First-principles data

We ran r2SCAN+rVV10 on monoclinic Ba3B2S6 (No. 15) and found that its CV at 50 K is 80 J/(mol K), its CV at 100 K is 148 J/(mol K), its CV at 200 K is 205 J/(mol K), its CV at 298 K is 231 J/(mol K), its CV at 600 K is 260 J/(mol K) and its CV at 1000 K is 268 J/(mol K). When orthorhombic CuCrGeS4 (No. 74) is calculated with DFT (r2SCAN), the CV at 50 K is 27.3 J/(mol K), the CV at 100 K is 78.4 J/(mol K), the CV at 200 K is 135.8 J/(mol K), the CV at 298 K is 154.7 J/(mol K), the CV at 600 K is 169.4 J/(mol K) and the CV at 1000 K is 172.9 J/(mol K). When tetragonal EuClF (europium fluorochloride) (No. 129) is calculated with DFT (r2SCAN), the CV at 50 K is 21.9 J/(mol K), the CV at 100 K is 46.5 J/(mol K), the CV at 200 K is 64.8 J/(mol K), the CV at 298 K is 69.9 J/(mol K), the CV at 600 K is 73.5 J/(mol K) and the CV at 1000 K is 74.4 J/(mol K). When monoclinic AgCdInS3 (No. 8) is calculated with r2SCAN+rVV10, the CV at 50 K is 55.2 J/(mol K), the CV at 100 K is 91.2 J/(mol K), the CV at 200 K is 127.2 J/(mol K), the CV at 298 K is 138.6 J/(mol K), the CV at 600 K is 146.4 J/(mol K) and the CV at 1000 K is 148.8 J/(mol K). When orthorhombic CsEuSiS4 (No. 19) is calculated with r2SCAN+rVV10, the CV at 50 K is 56.0 J/(mol K), the CV at 100 K is 100.8 J/(mol K), the CV at 200 K is 140.7 J/(mol K), the CV at 298 K is 156.1 J/(mol K), the CV at 600 K is 169.4 J/(mol K) and the CV at 1000 K is 172.9 J/(mol K). When monoclinic Na2PdF4 (No. 14) is calculated with DFT (r2SCAN), the CV at 50 K is 32.9 J/(mol K), the CV at 100 K is 81.2 J/(mol K), the CV at 200 K is 132.3 J/(mol K), the CV at 298 K is 151.9 J/(mol K), the CV at 600 K is 168.0 J/(mol K) and the CV at 1000 K is 172.2 J/(mol K). When tetragonal Ba2Ca2P2O (No. 139) is calculated with r2SCAN+rVV10, the CV at 50 K is 50.4 J/(mol K), the CV at 100 K is 105.0 J/(mol K), the CV at 200 K is 147.7 J/(mol K), the CV at 298 K is 161.0 J/(mol K), the CV at 600 K is 170.8 J/(mol K) and the CV at 1000 K is 173.6 J/(mol K). When orthorhombic Na2AuSb (No. 63) is calculated with r2SCAN+rVV10, the CV at 50 K is 49.2 J/(mol K), the CV at 100 K is 79.2 J/(mol K), the CV at 200 K is 93.6 J/(mol K), the CV at 298 K is 96.8 J/(mol K), the CV at 600 K is 99.2 J/(mol K) and the CV at 1000 K is 99.6 J/(mol K). When monoclinic Sb3O4F (No. 14) is calculated with DFT (r2SCAN), the CV at 50 K is 44.8 J/(mol K), the CV at 100 K is 87.2 J/(mol K), the CV at 200 K is 136.8 J/(mol K), the CV at 298 K is 162.4 J/(mol K), the CV at 600 K is 188.0 J/(mol K) and the CV at 1000 K is 195.2 J/(mol K). When monoclinic Si(SeO3)2 (No. 14) is calculated with DFT (r2SCAN), the CV at 50 K is 18.9 J/(mol K), the CV at 100 K is 53.1 J/(mol K), the CV at 200 K is 112.5 J/(mol K), the CV at 298 K is 151.2 J/(mol K), the CV at 600 K is 199.8 J/(mol K) and the CV at 1000 K is 215.1 J/(mol K). We ran DFT (r2SCAN) on Sm(OH)2Cl (Pnma) and found that its CV at 50 K is 19.8 J/(mol K), its CV at 100 K is 46.8 J/(mol K), its CV at 200 K is 81.6 J/(mol K), its CV at 298 K is 100.8 J/(mol K), its CV at 600 K is 123.0 J/(mol K) and its CV at 1000 K is 131.4 J/(mol K). We ran DFT (r2SCAN) on L21 Ni2NbAl and found that its CV at 50 K is 30.0 J/(mol K), its CV at 100 K is 60.8 J/(mol K), its CV at 200 K is 85.6 J/(mol K), its CV at 298 K is 92.8 J/(mol K), its CV at 600 K is 98.0 J/(mol K) and its CV at 1000 K is 99.2 J/(mol K). When cubic BaPo (barium polonide) (No. 225) is calculated with r2SCAN+rVV10, the CV at 50 K is 35.6 J/(mol K), the CV at 100 K is 45.6 J/(mol K), the CV at 200 K is 48.8 J/(mol K), the CV at 298 K is 49.4 J/(mol K), the CV at 600 K is 49.8 J/(mol K) and the CV at 1000 K is 49.8 J/(mol K). We ran r2SCAN+U on double perovskite Sr2CrOsO6 (No. 148) and found that its CV at 50 K is 34 J/(mol K), its CV at 100 K is 91 J/(mol K), its CV at 200 K is 162 J/(mol K), its CV at 298 K is 197 J/(mol K), its CV at 600 K is 233 J/(mol K) and its CV at 1000 K is 243 J/(mol K). When K2NaCuF6 elpasolite is calculated with DFT (r2SCAN), the CV at 50 K is 58 J/(mol K), the CV at 100 K is 126 J/(mol K), the CV at 200 K is 192 J/(mol K), the CV at 298 K is 218 J/(mol K), the CV at 600 K is 241 J/(mol K) and the CV at 1000 K is 246 J/(mol K). We ran r2SCAN+rVV10 on rhombohedral CaIn2P2 (No. 166) and found that its CV at 50 K is 35.0 J/(mol K), its CV at 100 K is 73.5 J/(mol K), its CV at 200 K is 106.0 J/(mol K), its CV at 298 K is 115.5 J/(mol K), its CV at 600 K is 122.5 J/(mol K) and its CV at 1000 K is 124.0 J/(mol K). Experiment gives Mo5Si3 (I4/mcm) a heat capacity of 43.095 cal/(mol K) (298 K). When tetragonal pentamolybdenum trisilicide (Mo5Si3) is calculated with DFT (r2SCAN), the CV at 50 K is 25.6 J/(mol K), the CV at 100 K is 88.0 J/(mol K), the CV at 200 K is 152.8 J/(mol K), the CV at 298 K is 175.2 J/(mol K), the CV at 600 K is 192.8 J/(mol K) and the CV at 1000 K is 196.8 J/(mol K). When monoclinic IrSbSe4 (No. 12) is calculated with r2SCAN+rVV10, the CV at 50 K is 41.4 J/(mol K), the CV at 100 K is 96.6 J/(mol K), the CV at 200 K is 132.6 J/(mol K), the CV at 298 K is 141.6 J/(mol K), the CV at 600 K is 147.6 J/(mol K) and the CV at 1000 K is 148.8 J/(mol K). We ran r2SCAN+rVV10 on AgGaSiSe4 (I-4) and found that its CV at 50 K is 63.0 J/(mol K), its CV at 100 K is 110.6 J/(mol K), its CV at 200 K is 148.4 J/(mol K), its CV at 298 K is 161.0 J/(mol K), its CV at 600 K is 170.8 J/(mol K) and its CV at 1000 K is 173.6 J/(mol K). When triclinic Li3AlMo2O6(AsO4)2 (No. 2) is calculated with DFT (r2SCAN), the CV at 50 K is 46 J/(mol K), the CV at 100 K is 152 J/(mol K), the CV at 200 K is 306 J/(mol K), the CV at 298 K is 392 J/(mol K), the CV at 600 K is 495 J/(mol K) and the CV at 1000 K is 528 J/(mol K). We ran r2SCAN+U on monoclinic Y2W2O7 (No. 12) and found that its CV at 50 K is 35 J/(mol K), its CV at 100 K is 92 J/(mol K), its CV at 200 K is 173 J/(mol K), its CV at 298 K is 214 J/(mol K), its CV at 600 K is 256 J/(mol K) and its CV at 1000 K is 267 J/(mol K). When monoclinic BaCo3O6 (No. 12) is calculated with r2SCAN+U, the CV at 50 K is 23 J/(mol K), the CV at 100 K is 54 J/(mol K), the CV at 200 K is 127 J/(mol K), the CV at 298 K is 176 J/(mol K), the CV at 600 K is 227 J/(mol K) and the CV at 1000 K is 241 J/(mol K). We ran DFT (r2SCAN) on Ba3MgGe2 (Ibam) and found that its CV at 50 K is 79.8 J/(mol K), its CV at 100 K is 121.8 J/(mol K), its CV at 200 K is 141.6 J/(mol K), its CV at 298 K is 145.8 J/(mol K), its CV at 600 K is 148.8 J/(mol K) and its CV at 1000 K is 149.4 J/(mol K). Experimentally, Ni2B (I4/mcm) has a heat capacity of 63.6 J/(mol K) (298 K). When Ni2B (I4/mcm) is calculated with DFT (r2SCAN), the CV at 50 K is 6.6 J/(mol K), the CV at 100 K is 25.5 J/(mol K), the CV at 200 K is 50.4 J/(mol K), the CV at 298 K is 61.5 J/(mol K), the CV at 600 K is 71.1 J/(mol K) and the CV at 1000 K is 73.5 J/(mol K).